| Formula | Symmetry | Method | Result |
|---|---|---|---|
| GaAl₃PAs₃ | Cm | PET-OMat-S (machine-learned potential) | unit cell volume 366.1 Å³; number of formula units Z 2 |
| ordered In₀.₅Ga₀.₅Sb₀.₅P₀.₅ | R3m | SevenNet-l3i5 (machine-learned potential) | unit cell volume (hexagonal axes) 336.6 Å³; number of atoms in the cell 12 |
| NdBr₂F | P6₃/mmc | r2SCAN+rVV10 | unit cell volume 204.4 Å³; number of atoms in the cell 8; volume per atom 25.55 Å³ |
| ZrPtGe₂ | Pmn2₁ | DFT (PBE) | conventional cell volume (Z = 2) 145.0 Å³ |
| NbTaSi | I4/mmm | HSE03 | volume of the unit cell (Z = 4) 199.1 Å³; volume per atom 16.59 Å³ |
| pyrite-type PbO₂ | - | DFT (r2SCAN) | conventional cell volume (Z = 4) 155.5 Å³ |
| CsRbS | P4₂/mmc | hybrid DFT (HSE06) | volume of the unit cell 255.7 Å³; number of formula units Z 2 |
| SrMgZnF₆ | P312 | CAM-B3LYP | cell volume V (9 atoms) 125.9 Å³; volume per atom 13.98 Å³ |
| C₃F₃BrN₂S₃ | P2₁/m | HSE06+D3(BJ) | unit-cell volume 445.8 Å³; number of formula units Z 2; volume per atom 18.58 Å³ |
| Ni₃Ga₂ | R3̄m | DFT (r2SCAN) | volume of the conventional unit cell (hexagonal axes, Z = 3) 175.1 Å³ |
| LaCuPdIn | R3m | DFT (PBEsol) | volume of the conventional unit cell (hexagonal axes) 252.6 Å³; number of atoms in the cell 12 |
| Zn₂PCl | P3m1 | PET-OMat-S+D3(BJ) (machine-learned potential) | volume of the conventional unit cell (Z = 1) 88.58 Å³; volume per atom 22.14 Å³ |